Task: estimate the r2SCAN+rVV10 result for zirconium disilicide (001)/yttrium oxide (110).
Answer: shortest interatomic distance across the interface 1.78 Å and interface dipole (ID) 2.58 eV

Task: estimate the HSE result for wurtzite MgSe(10-10) (outermost layer MgSe, subsurface MgSe, from the bulk band edges).
Answer: conduction band minimum below the vacuum level 3.23 eV